hybrid DFT (HSE06) gives an In antisite on the Cu site in ordered CuIn0.5Al0.5Te2 [No. 121] (remark: further charges may be stable) a transition level above valence band (+2/+1) of 1.11 eV, a transition level below conduction band (+2/+1) of 0.08 eV, a transition level above valence band (+1/0) of 1.17 eV and a transition level below conduction band (+1/0) of 0.02 eV. Stillinger-Weber (force field) predicts that Hg8SeS3Te4 [C2] has a volume of 29.5 Å³/atom. r2SCAN+rVV10 predicts that C10H22I2N10NiS2 [No. 2] has an energy above hull of 206 meV/atom, a cohesive energy of 4.16 eV/atom, a density of 2.12 g/cm³ and a formation energy with spin-orbit coupling of -0.104 eV/atom. DFT (r2SCAN) gives C12H22N6O10 [No. 2] a r2SCAN gap without the coupling of 2.90 eV.